Calculated properties

tetragonal Zn(SeCN)2 (space group P41212) by r2SCAN, of the electrons alone, at long wavelengths → index of refraction 1.740, linear birefringence 0.184